DFT results

manganese diboride [Pnma, No. 62] / r²SCAN / calculated band gap: 0.00 eV [measured: MnB2 (P6/mmm): band gap 0 eV (a metal, no gap)]
LaPdGaSn [R3m, No. 160], lattice parameters set to LaPdGaAl values / HISS / calculated band gap: 0.00 eV
Rh6Pt26C [Pm-3m, No. 221] / r²SCAN / calculated band gap: 0.00 eV
ZnSeO3 [C2/m] / r2SCAN+rVV10 / calculated band gap: 3.41 eV